Simulation summary

Within r²SCAN, KAgTa2Si4O14 (Cmm2, #35) is found to have a magnetic moment of 0.00 μB/atom.

Within r²SCAN, ScVAl (Imma, #74) is found to have a magnetic moment of 0.00 μB/atom.

InMnO3 (P6_3/mmc, #194) (at 3 GPa) was studied in rSCAN, where its magnetic moment equals 0.80 μB/atom.

ZnCr2SnO6 (R3, #146) was studied in r2SCAN+U, where its magnetic moment equals 0.60 μB/atom.

MnFeInGa (Pmmm, #47) (-3% biaxial strain in the (010) plane, other dimensions held) was studied in r²SCAN, where its magnetic moment equals 1.45 μB/atom.

Within r²SCAN, MoTe2O7 (P2_1/c, #14) is found to have a magnetic moment of 0.00 μB/atom.

CaLa2P (R-3m, #166) was studied in r2SCAN+rVV10, where its magnetic moment equals 0.00 μB/atom.

Within GGA-PBEsol, MnCo2Sn3 (Cmmm) is found to have a magnetic moment of 0.53 μB/atom.

Within r²SCAN, Pd2Pt3Cu (P-3m1, #164) is found to have a magnetic moment of 0.18 μB/atom.

GdNi7O12 (Im-3, #204) was studied in r²SCAN (remark: the magnetic order is undecided), where its magnetic moment equals 0.00 μB/atom.

CsCuAlF6 (Pnma) was studied in r²SCAN, where its magnetic moment equals 0.00 μB/atom.

LiLa2Te3 (Immm, #71) was studied in r2SCAN+rVV10, where its magnetic moment equals 0.00 μB/atom.